Simulation summary

Task: estimate the r2SCAN meta-GGA result for tetragonal RaMn2P2 [I4/mmm, No. 139].
Answer: shear modulus 37 GPa and Young's modulus 91 GPa

Task: estimate the r2SCAN meta-GGA result for monoclinic Ca2LaBiO6 [P21/c, No. 14].
Answer: shear modulus 56.0 GPa, Young's modulus 145 GPa, Poisson ratio 0.29, density 5.89 g/cm³, hydrostatic bulk modulus 116 GPa and universal anisotropy index 0.21